## vanadium antimonate (space group I41md, tetragonal)
PBE results
total magnetic moment per atom: 0.00 μB/atom

## CdCr2Se3S (space group Imm2)
r2SCAN results
total magnetic moment per atom: 0.86 μB/atom

## Li3AlCl6 (space group R3, rhombohedral)
HSE06 results
total magnetic moment per atom: 0.00 μB/atom

## pyrite-type cobalt phosphosulphide
PBE results
total magnetic moment per atom: 0.00 μB/atom

## RbTl3Br4 (space group Pm-3m, cubic)
r2SCAN results
total magnetic moment per atom: 0.00 μB/atom

## Sc3Sn (space group Pm-3m, cubic)
r2SCAN results
total magnetic moment per atom: 0.67 μB/atom

## RbAuC4 (space group P6/mmm)
PBE results
total magnetic moment per atom: 0.00 μB/atom

## barium bismuth tantalate (space group I4/mmm, tetragonal)
HSE06 results
total magnetic moment per atom: 0.00 μB/atom

## Na2CdSiS4 (space group Pmn21, orthorhombic)
r2SCAN results
total magnetic moment per atom: 0.00 μB/atom

## Sr2Sb2Te (space group I4/mmm, tetragonal)
PBE results
total magnetic moment per atom: 0.00 μB/atom

## ScTi2O3 (space group P-62m, hexagonal)
r2SCAN results
total magnetic moment per atom: 0.00 μB/atom

## Li3Mg2TaO6 (space group Fddd, orthorhombic)
r2SCANh results
total magnetic moment per atom: 0.00 μB/atom

## ScNi (space group Cmcm, orthorhombic)
r2SCAN results
total magnetic moment per atom: 0.00 μB/atom

## lutetium oxide bromide (space group P4/nmm, tetragonal)
optB86b-vdW results
total magnetic moment per atom: 0.00 μB/atom

## dilithium metasilicate (space group Cmc21, orthorhombic)
HSE06 results
total magnetic moment per atom: 0.00 μB/atom

## perovskite-type YRh3B
PBE results
total magnetic moment per atom: 0.00 μB/atom

## LiYVO4 (space group P-421m)
r2SCAN+U results
total magnetic moment per atom: 0.00 μB/atom

## Ni5Be3Bi2 (space group P4/nmm, tetragonal)
r2SCAN+rVV10 results
total magnetic moment per atom: 0.00 μB/atom

## Cs3MoF6 (space group P21/c, monoclinic)
PBE results
total magnetic moment per atom: 0.00 μB/atom

## caesium silver indium chloride double perovskite (space group Fm-3m, cubic)
r2SCAN+rVV10 results
total magnetic moment per atom: 0.00 μB/atom

## CsZnFeTe3 (space group Ama2, orthorhombic)
r2SCAN+rVV10 results
total magnetic moment per atom: 0.00 μB/atom

## Pd2PtCu (space group P4/mmm, tetragonal)
r2SCAN results
total magnetic moment per atom: 0.00 μB/atom

## Tl2U2O7 (space group C2/m, monoclinic)
r2SCAN results
total magnetic moment per atom: 0.00 μB/atom

## NiPoI6 (space group R3, rhombohedral)
r2SCAN+rVV10 results
total magnetic moment per atom: 0.00 μB/atom